At the r2SCAN+U level, VLi₂O₃ (space group Cc) shows a total magnetic moment per formula unit of 1.00 μB.
According to WC, Mn₃Ba₂Sb₂O₂ (space group I4/mmm) (remark: other calculations of this phase find no net moment) has a total magnetic moment per formula unit of 8.70 μB.